| Compound | Space group | Theory | Result |
|---|---|---|---|
| orthorhombic ErMnO3 | - | r2SCAN+U | unit cell volume (Z = 4) 222.2 Å³ |
| δ-Ni2Al3 | - | EAM (force field) | unit cell volume 78.67 Å³; number of formula units Z 1 |
| Zr2NiAu | Amm2 | r2SCAN meta-GGA | unit cell volume (8 atoms) 149.0 Å³ |
| Na5V2O6 | P-31m | PBE+U | unit cell volume 172.1 Å³; number of atoms in the cell 13 |
| PbCd2Sn2S5 | I4/mmm | PET-OMat-S (machine-learned potential) | unit cell volume (Z = 2) 477.9 Å³; volume per atom 23.90 Å³ |
| Eu2MgNbO6 | P2_1/c | r2SCAN meta-GGA | unit cell volume 246.8 Å³; number of formula units Z 2 |
| Zn2InN | R-3m | HSE03 | unit cell volume (hexagonal axes, Z = 3) 185.8 Å³ |
| ordered ScAl0.5In0.5O3 | P2_1/c | SevenNet-0+D3(BJ) (machine-learned potential) | unit cell volume 213.2 Å³; number of atoms in the cell 20 |
| Ni3Al | Pmmn | MACE-MPA-0 (machine-learned potential) | unit cell volume (8 atoms) 90.91 Å³; volume per atom 11.36 Å³ |
| Pd4Au3Ag2In3 | Imm2 | GGA-PBE | unit cell volume (Z = 2) 424.8 Å³; volume per atom 17.70 Å³ |
| Sr2Pt2Cd | Immm | rev-vdW-DF2 | unit cell volume (Z = 2) 251.5 Å³ |
| ScY2LuO6 | P3m1 | AM05 | unit cell volume 125.5 Å³; number of atoms in the cell 10 |
| Ti5Bi | P-62m | r2SCAN meta-GGA | unit cell volume (6 atoms) 110.2 Å³ |
| CaYMgNbO6 | P2_1 | r2SCAN meta-GGA | unit cell volume (20 atoms) 235.6 Å³ |
| PtPdCo6Si4 | Pm | PET-OMat-S (machine-learned potential) | unit cell volume (12 atoms) 140.7 Å³; volume per atom 11.73 Å³ |
| V3Co4Zn | R-3m | r2SCAN meta-GGA | unit cell volume (hexagonal axes, 24 atoms) 282.4 Å³; volume per atom 11.77 Å³ |